First-principles data

According to HSE06+SOC, the junction between ZnSe and Sn<sub>0.0625</sub>Ge<sub>0.9375</sub> grown on Ge(110) has a VBM of the first layer relative to the second layer of -1.700 eV, a calculated bandgap of the first layer of 2.319 eV and a calculated bandgap of the second layer of 0.482 eV.
At the a dielectric-dependent hybrid+SOC level, the junction between SrTiO<sub>3</sub> and Bi<sub>0.5</sub>La<sub>0.5</sub>InO<sub>3</sub> grown on LaAl<sub>0.5</sub>Y<sub>0.5</sub>O<sub>3</sub>(001) shows a VBM of the first layer relative to the second layer of -0.382 eV, a calculated bandgap of the first layer of 3.333 eV and a calculated bandgap of the second layer of 4.018 eV.